DFT results

Sr2AmNbO6 (space group P21/c, No. 14) by DFT-r2SCAN => hull distance 10 meV/atom, cohesive energy 6.12 eV per atom, crystal density 6.90 g cm⁻³, ΔEf with SOC -3.197 eV per atom